Computed values

Within optB88-vdW, HfPt (Cmcm, #63) (using the TiPt cell parameters) is found to have a computed band gap of 0.00 eV.